Calculated properties

PET-OMAD-S (machine-learned potential) run on WO3 (space group P4/nmm) finished: unit cell volume (Z = 2) = 111.3 Å³
HSE06+D3 run on rhombohedral WSSe (space group R3m, rhombohedral) finished: unit cell volume (hexagonal axes) = 171.7 Å³, number of atoms in the cell = 9
PBE run on orthorhombic NbTaP2 (space group Imm2, orthorhombic) finished: unit cell volume = 127.6 Å³, number of atoms in the cell = 8
r2SCAN run on orthorhombic PdCrAs (space group Pnma, orthorhombic) finished: unit cell volume = 186.4 Å³, number of atoms in the cell = 12
r2SCAN run on monoclinic RuLiNaF6 (space group C2/c, monoclinic) finished: unit cell volume = 451.1 Å³, number of atoms in the cell = 36
PBEsol run on triclinic BiTlLi2I4Br2 (space group P1, triclinic) finished: unit cell volume = 362.7 Å³, number of atoms in the cell = 10
PBE run on monoclinic AlScN2 (space group C2, monoclinic) finished: unit cell volume = 241.5 Å³, number of formula units Z = 6
r2SCAN run on tetragonal PtCaSi3 (space group I4mm, tetragonal) finished: unit cell volume (Z = 2) = 175.8 Å³
r2SCAN+D4 run on rhombohedral Bi2AuGa (space group R3m, rhombohedral) finished: unit cell volume (hexagonal axes, 12 atoms) = 380.7 Å³
r2SCAN run on NaRhSe2 (space group R-3m) finished: unit cell volume (hexagonal axes, 12 atoms) = 244.2 Å³, volume per atom = 20.35 Å³
r2SCAN run on tetragonal CuLiH (space group P4/mmm, tetragonal) finished: unit cell volume (3 atoms) = 27.93 Å³
r2SCAN run on Mg4IrAg (space group C2/m) finished: unit cell volume = 215.9 Å³, number of atoms in the cell = 12, volume per atom = 17.99 Å³
PBEsol run on NaLiNb2O6 (space group R3) finished: unit cell volume (hexagonal axes) = 339.5 Å³, number of atoms in the cell = 30
HSE06 run on Ba2AuNbO6 (space group I4/m) finished: unit cell volume (Z = 2) = 293.2 Å³, volume per atom = 14.66 Å³
PBEsol run on orthorhombic HfTi2CN2 (space group Imm2, orthorhombic) finished: unit cell volume = 123.6 Å³, number of formula units Z = 2, volume per atom = 10.30 Å³
r2SCAN run on GaAlP2 (space group R3m) finished: unit cell volume (hexagonal axes) = 244.7 Å³, number of formula units Z = 3, volume per atom = 20.39 Å³
HSE06 run on orthorhombic Al4NAs3 (space group Amm2, orthorhombic) finished: unit cell volume = 306.5 Å³, number of atoms in the cell = 16
PBEsol+D3(BJ) run on rhombohedral MgCaAsCl (space group R-3m, rhombohedral) (remark: doubtful: it relaxed to a cell whose proportions differ from the given one's by over 8%) finished: unit cell volume (hexagonal axes, 24 atoms) = 548.5 Å³, volume per atom = 22.85 Å³
optB88-vdW run on tetragonal CuLiF2 (space group P4/mmm, tetragonal) (remark: doubtful: it relaxed to a cell whose proportions differ from the given one's by over 8%) finished: unit cell volume = 43.36 Å³, number of atoms in the cell = 4
r2SCAN run on Cu2CdSnTe4 (space group I-42m) finished: unit cell volume = 483.8 Å³, number of formula units Z = 2, volume per atom = 30.24 Å³
r2SCAN+rVV10 run on Mg2ZnSe2S (space group Cmc21) finished: unit cell volume = 565.7 Å³, number of atoms in the cell = 24
r2SCAN run on rhombohedral ZrPdF6 (space group R-3, rhombohedral) finished: unit cell volume (hexagonal axes) = 369.6 Å³, number of formula units Z = 3
HSE06 run on Ga4AlBP6 (space group P3m1) finished: unit cell volume = 226.7 Å³, number of formula units Z = 1
r2SCAN run on orthorhombic Ga3Y3Si (space group Imm2, orthorhombic) finished: unit cell volume = 308.7 Å³, number of atoms in the cell = 14, volume per atom = 22.05 Å³
PBE run on BaNb2O6 (space group P-31m) finished: unit cell volume = 143.2 Å³, number of formula units Z = 1
r2SCAN run on MgAgIn (space group I4mm) finished: unit cell volume (Z = 2) = 121.4 Å³
r2SCAN run on monoclinic RbEuS2O8 (space group C2/c, monoclinic) finished: unit cell volume = 679.7 Å³, number of atoms in the cell = 48
BEEF-vdW run on FeBi2 (space group Pnnm) finished: unit cell volume = 150.4 Å³, number of formula units Z = 2
PBE run on Co2PdNiGe4 (space group Pm) finished: unit cell volume = 113.6 Å³, number of atoms in the cell = 8
EAM (force field) run on rhombohedral Ni5Ti2 (space group R-3m, rhombohedral) finished: unit cell volume (hexagonal axes, 21 atoms) = 274.7 Å³
r2SCAN+rVV10 run on tetragonal BiSr4AsO (space group I4mm, tetragonal) finished: unit cell volume = 412.6 Å³, number of atoms in the cell = 14, volume per atom = 29.47 Å³
MACE-MPA-0 (machine-learned potential) run on monoclinic ScCsH2P2O8 (space group P21/c, monoclinic) finished: unit cell volume (Z = 4) = 760.1 Å³